DFT results

[derived from Berry phases under strain for piezoelectricity (r2SCAN+U, with HSE06's ε∞)] Li4Al3Cr3Sb2O16 (Cm): figure of merit for sensing in a substrate-clamped film = 4.4 GV/m